Sr2BC2N2(CN) (Cm) by r²SCAN => calculated smallest direct gap 1.77 eV
Li<sub>3</sub>Zn<sub>2</sub>Si<sub>2</sub> (No. 156) by r2SCAN+rVV10 => ω<sub>p</sub> (maximum over directions) 5.26 eV, plasma frequency anisotropy (ω<sub>p</sub>,max − ω<sub>p</sub>,min) 4.27 eV
CdUF<sub>6</sub> (No. 174) by r²SCAN => total magnetic moment per atom 0.0 μB/atom
AgPb<sub>2</sub>InS<sub>4</sub> (No. 12) by r2SCAN+rVV10 => min. optical phonon freq. 31 1/cm, highest optical phonon frequency for q → 0 including the nonanalytic term 276 1/cm
RbCo<sub>3</sub>H<sub>6</sub> (No. 12) by r²SCAN => crystal density 4.03 g/cm³, cohesive energy E<sub>c</sub> 2.98 eV per atom, N(E<sub>F</sub>) 0.09 per eV per atom
EuCd2SbAs (P-3m1), 2 + 2 superlattice by PBE => total magnetic moment per atom 1.4 μB/atom
fluorite-type niobium dihydride (No. 225) by r²SCAN => crystal density 6.71 g/cm³, formation energy with respect to competing phases -31 meV/atom, N(E<sub>F</sub>) 0.32 per eV per atom
MoHfS<sub>4</sub> (No. 65) by PET-OMat-S (machine-learned potential) => lowest zone-centre optic mode frequency (negative when imaginary) 50.00 1/cm
TiTa2B4 (Immm) by PBEsol => ρ(300 K) for 8 nm × 8 nm wire 23.4 uOhm cm
KSnH<sub>3</sub> (No. 8) by HSE06 => calculated smallest direct gap 3.33 eV
YPd2Si2 (I4/mmm) by PBEsol => D(E) averaged from about 0.2 eV below to about 0.2 eV above E<sub>F</sub> 0.498 states/eV per atom, orientationally averaged unscreened plasma frequency 5.428 eV, intraband plasma energy for polarisation parallel to the basal plane 4.620 eV, ω<sub>p</sub> ∥ c 6.759 eV, direction-averaged ρλ 11.03 10⁻¹⁶ Ω m², bulk resistivity × MFP, basal plane 14.42 10⁻¹⁶ Ω m²
Nb<sub>2</sub>TiC<sub>3</sub> (No. 164) by SevenNet-0 (machine-learned potential) => second-order elastic constant C<sub>44</sub> 164.7 GPa, Poisson's ratio ν<sub>H</sub> in the Hill approximation 0.298, longitudinal acoustic velocity (polycrystalline average) 8.215 km s⁻¹, aggregate shear-wave velocity V<sub>S</sub> 4.407 km s⁻¹, Debye temperature Θ<sub>D</sub> from the average sound velocity 658.0 K